First-principles data

formula  space group  method  result
Zr₂ZnN  P6₃/mmc  r2SCAN  volume of the unit cell 130.4 Å³; number of atoms in the cell 8
NpI3  P63/m  PBEsol  unit cell volume 286.7 Å³; number of atoms in the cell 8